Simulation summary

We ran r2SCAN on cubic PtAg₃ in Pm-3m and found that its volume of the conventional unit cell is 66.52 Å³ and its number of formula units Z is 1. When rhombohedral In₂Ga₃P₄As in R3m is calculated with GFN1-xTB (tight binding), the volume of the conventional unit cell (hexagonal axes) is 716.9 Å³, the number of formula units Z is 3 and the volume per atom is 23.90 Å³.